According to r2SCAN, Al5NAs4 (0 1 0) (Cm, monoclinic) (d_slab = 5.8 Å) has a surface electron affinity of 4.67 eV. According to HSE06, CuInTeS (0 1 1) (I212121, orthorhombic) (Te-terminated, with In beneath, from the bulk band edges) has a surface electron affinity of 4.35 eV.